compound & space group & method & E_form [eV atom⁻¹] \\
\hline
Y3Mg3RhIrCu & P-6 & DFT-r2SCAN & -0.53 \\